Computed values

At the r2SCAN level, orthorhombic Mg4Te3Se (Amm2) shows a unit-cell volume of 529.4 Å³, a number of formula units Z of 2 and a volume per atom of 33.09 Å³.